Calculated properties

tetragonal BaNb$_4$O$_6$ [P4/mmm] by r2SCAN meta-GGA -> mean linear thermal expansion (1000 K) 8.1 ppm/K, mean linear thermal expansion (1300 K) 8.2 ppm/K
WRu3 [P-6m2] by r2SCAN meta-GGA -> mean linear thermal expansion (1000 K) 7.5 ppm/K, mean linear thermal expansion (1300 K) 7.6 ppm/K
orthorhombic Hf$_3$Ni$_2$Si$_3$ [Cmcm] by r2SCAN meta-GGA -> mean linear thermal expansion (1000 K) 9.0 ppm/K, mean linear thermal expansion (1300 K) 9.0 ppm/K